Computed values

Crystal & Space group & Theory & Result \\
\hline
NiScON & P4/mmm, No. 123 & r2SCAN & bulk modulus 210 GPa \\
Sr2Au4ZnSi3 & P-4m2 & r2SCAN & wavelength (dip in reflectance) 690 nm; reflectance (dip in reflectance) 53 % \\
rhombohedral LaCuO3(01-12) deposited on rhombohedral Sb(0001) & - & r2SCAN+rVV10 & work of separation 1.97 J/m²; shortest distance across 1.97 Å; contact potential 2.08 eV \\
Ca4SnTe5 & I4/mmm & r2SCAN+rVV10 shifted to the HSE06 gap & refractive index at long wavelengths 3.26; electronic permittivity 10.7; birefringence at long wavelengths 0.706; birefringence at 589 nm 1.311; onset of direct absorption at 1 per μm 1.01 eV \\
NaReF6 & Fm-3m, No. 225 & SevenNet-0 (machine-learned potential) & shear modulus (Hill average) 9.19 GPa; Young's modulus (Hill average) 24.64 GPa; elastic constant C11 49.61 GPa; elastic constant C12 13.95 GPa; elastic constant C44 5.69 GPa; Poisson's ratio (Hill average) 0.341 \\
tetragonal Sr8Fe8O23 & - & HSE06 & sizes of the largest moments within atomic spheres (Fe) 3.75 μB; sizes of the largest moments within atomic spheres (O) 0.13 μB \\
Mg3TiPt12 & P4/mmm, No. 123 & r2SCAN & energy of formation -0.72 eV/atom \\
Na2MgTe2 & Ibam, No. 72 & r2SCAN+rVV10 & mean Bader charge (Na) 0.85 e; mean Bader charge (Mg) 1.59 e; mean Bader charge (Te) -1.65 e \\